Computed values

crystal & symmetry & case & functional & E_form [eV] \\
\hline
ZnPt2CaSi & No. 129 & neutral missing zinc atom, 30-atom host supercell, chemical potentials taken from the elemental phases & DFT (PBEsol) & 1.49 \\
Ca2Ir2Al & C2/c & neutral Ca vacancy, Ca-rich & DFT (r2SCAN) & 3.45 \\
Pt4Ti4GeSi3 & No. 121 & neutral platinum antisite on the titanium site (site 2 of 2), 24-atom host supercell, chemical potentials taken from the elemental phases & DFT (r2SCAN) & 4.42 \\
Zn6MgO7 & No. 160 & neutral missing oxygen atom (site 5 of 7), 42-atom host supercell, chemical potentials taken from the elemental phases & DFT (r2SCAN) & 4.12 \\